DFT results

formula	symmetry	functional	CIE 1976 lightness	a*	color parameter b*	CIELAB chroma
Nb6CrGa	Pm-3	r²SCAN	83	1	2	2
orthorhombic TaV3C (tantalum vanadium carbide)	Pnma, no. 62	r²SCAN	78	1	3	3
orthorhombic VBeH (vanadium beryllium hydride)	Cmcm, no. 63	r²SCAN	79	2	3	4
orthorhombic Rh-Ir-Zn compound Rh5IrZn6	Cmmm, no. 65	r²SCAN	73	-1	-4	4
Ag6ZnGa5	C2/m	r²SCAN	92	0.00	1	1
tetragonal Ta-Nb-In compound Ta4Nb5In	P4/mmm, no. 123	r²SCAN	79	2	6	6
trigonal Ba-Sr-In compound Ba3Sr2In4	P-3m1, no. 164	r²SCAN	81	-2	7	7
rhombohedral Sc8GeTe4Se3	R-3m, no. 166	r²SCAN	63	-2	7	7
tetragonal Zr-Mn-Ir compound ZrMnIr2	P4/mmm, no. 123	r²SCAN	78	0.00	-3	3
Sc2MnFe3	P63/mmc	r²SCAN	79	1	0.00	1
cubic Y-Sc-Pd-Ag compound YScPdAg	F-43m, no. 216	r²SCAN	76	-6	33	33
tetragonal La-Rh-Bi compound LaRhBi2	P4/nmm, no. 129	r2SCAN+rVV10	74	2	1	2
tetragonal Y-Ni-Cu compound Y5NiCu4	P4/mmm, no. 123	r²SCAN	69	4	6	7
monoclinic Sr3Ni2Sb4 (strontium nickel antimonide)	C2/m, no. 12	r2SCAN+rVV10	72	0.00	5	5
monoclinic La4Sb2PN2	C2/m, no. 12	r2SCAN+rVV10	59	-1	-6	6
tetragonal Ta-Nb-Au compound Ta2Nb5Au	I4/mmm, no. 139	r²SCAN	84	2	9	9